Computed values

Q: What does DFT-r2SCAN give for Ba$_2$TiS$_2$Te$_2$ (I4/mmm)?
A: The unit cell volume is 415.3 Å³ and the number of atoms in the cell is 14.

Task: estimate the DFT (LDA) result for Li$_2$MgPbSe$_3$S (P1).
Answer: unit cell volume (8 atoms) 193.2 Å³ and volume per atom 24.15 Å³